Simulation summary

When triclinic AuAs2F12 (P-1, triclinic) is calculated with r²SCAN+rVV10 shifted to the HSE06 gap, the refractive index at long wavelengths is 1.54, the electronic permittivity is 2.36, the refractive index at 589 nm is 1.55, the birefringence at long wavelengths is 0.067, the birefringence at 589 nm is 0.077 and the Abbe number is 40.
When monoclinic ZnRu2La2 (C2/c, monoclinic) is calculated with DFT-r2SCAN, the colour CIELAB (L*) is 78, the colour CIELAB (a*) is 0.00, the colour CIELAB (b*) is -1 and the colour CIELAB (C*) is 1.
We ran DFT-r2SCAN on orthorhombic RhNiAs (Pnma, orthorhombic) and found that its bulk modulus is 203 GPa.
When monoclinic Sr2SiF8 (C2/m, monoclinic) is calculated with DFT-r2SCAN (remark: doubtful), the hole mass (harmonic mean over directions) is 2.742 m_e.